DFT results

half-Heusler LiInSn [F-43m] / the relaxation of a second structure type (r2SCAN) / Eg(ZrBeSi-type) − Eg(original phase) at the DFT level 0.00 eV / ΔV/V0 (original phase → ZrBeSi-type) -5.7 %